crystal, symmetry, functional, remark, result
Rb2MoO4, Pnma, r2SCAN+U, -, net magnetic moment 0.00 μB/formula unit
Ti2Fe2NiSi, "Ama2, no. 40", DFT (r2SCAN), -, total magnetic moment 2.39 μB per formula unit
Ho3BiO3, "C2/m, no. 12", DFT (r2SCAN), 4f moments left out, M_tot 0.00 μB per formula unit
MnCu5Au6, "P2/m, no. 10", DFT (r2SCAN), -, magnetic moment 0.00 μB/formula unit